Crystal, Space group, Theory, Result
Fe₂CoPdB₂, Cm, SevenNet-0 (machine-learned potential), unit-cell volume (12 atoms) 118.4 Å³; volume per atom 9.867 Å³
Zr₂MoC, P-6m2, HISS, unit-cell volume (8 atoms) 132.5 Å³; volume per atom 16.56 Å³